Calculated properties

## Pb2HfTiO6 in #38
DFT-PBEsol results
unit cell volume: 266.8 Å³
number of formula units Z: 2

## Zn2Au2O3 in #15
DFT (r2SCAN) results
unit cell volume (28 atoms): 393.1 Å³

## KAg3ZrSe4 in #215
MACE-MPA-0+D3(BJ) (machine-learned potential) results
unit cell volume (9 atoms): 263.8 Å³

## Hf2TaN4 in I4/mmm
DFT (r2SCAN) results
unit cell volume (14 atoms): 169.8 Å³

## YAl3N4 in #121
hybrid DFT (HSE06) results
unit cell volume: 191.9 Å³
number of formula units Z: 2
volume per atom: 11.99 Å³

## Heusler Ni2ZnGe
DFT-PBEsol results
unit cell volume (Z = 4): 187.4 Å³

## HgPb3Sn2Te6 in C2/m
PET-OMAD-S (machine-learned potential) results
unit cell volume (24 atoms): 755.8 Å³
volume per atom: 31.49 Å³

## TaHfC2 in #164
DFT (r2SCAN) results
unit cell volume: 49.60 Å³
number of atoms in the cell: 4

## half-Heusler HfCoBi
r2SCAN+rVV10 results
unit cell volume (Z = 4): 230.1 Å³

## Si2P2S in Cc
HSEsol results
unit cell volume (Z = 4): 392.2 Å³

## CsCl-type RhAl
revTPSS results
unit cell volume: 26.32 Å³
number of atoms in the cell: 2

## SrBr2 in #62
DFT-PBE results
unit cell volume (12 atoms): 435.2 Å³
volume per atom: 36.27 Å³